DFT results

crystal & space group & method & remark & net magnetic moment [μB per formula unit] \\
\hline
LuPtAs & P63/mmc & r2SCAN meta-GGA & - & 0.00 \\
BiTeBr & P3m1 & DFT (PBE) & - & 0.00 \\
Os3B4 & P63/mmc & r2SCAN meta-GGA & - & 0.00 \\
PbVBr4 & C2/m & r²SCAN+U+rVV10 & - & 3.0 \\
NaFeAl4O8 & P2/m & r²SCAN+U & - & 0.00 \\
EuPd2Si2 & P4/nmm & r²SCAN+SOC & another spin order may be lower & 6.82 \\
Cr7HgO12 & R-3 & r2SCAN meta-GGA & another spin order may be lower & 20.0 \\
LaYSc2O6 & Pmc21 & r2SCAN meta-GGA & - & 0.00 \\
Cs3USe4 & P2/c & r²SCAN+rVV10 & - & 0.00 \\
YZrIn6 & P4/mmm & r2SCAN meta-GGA & - & 0.00 \\
Cu2NiIrO6 & P1 & r²SCAN+U & - & 0.00 \\
La2TiGaO6 & P4/mmm & WC & another spin order may be lower & 0.57 \\
NbInSn & P6222 & r2SCAN meta-GGA & - & 0.00 \\
copper(II) tantalate & P-1 & LDA+U & not the ground state & 1.00 \\
CeCuOTe & P4/nmm & DFT-LDA & another spin order may be lower & 0.99 \\
LuBiO4 & P4/nbm & r²SCAN+rVV10 & - & 0.00 \\